Calculated properties

crystal	symmetry	theory	remark	result
Ba3Sb	#62	r2SCAN+rVV10	-	cohesive energy 3.17 eV/atom; density 4.57 g/cm³; formation energy with spin-orbit coupling -0.803 eV/atom
amorphous Fe87B13	-	r2SCAN meta-GGA	a learned potential made the glass	density 7.46 g/cm³
In3Ru	#136	BLYP	-	calculated least direct gap 0.52 eV
NbVPd4	Pmmm	r2SCAN meta-GGA	-	resistivity times mean free path along worst axis 22.8 ×10⁻¹⁶ Ω m²
GaPtNb	#194	r2SCAN meta-GGA	-	interband ε2 (3 eV) 13; interband ε2 (5 eV) 12
InZn2Y2	#127	PET-OMAD-S (machine-learned potential)	-	shear modulus (Hill average) 35.76 GPa; Young's modulus (Hill average) 90.79 GPa; elastic constant C11 110.2 GPa; elastic constant C12 32.06 GPa; elastic constant C13 54.25 GPa; elastic constant C33 88.90 GPa
LaRu2/In2AsP(110) Schottky contact	-	r2SCAN with HSE06 band edges	this method failed its lab check	electron barrier -0.29 eV; hole barrier 1.04 eV
C4H16I4N2O2Pb	#14	r2SCAN+rVV10	-	elastic constant (C46) -1.9 GPa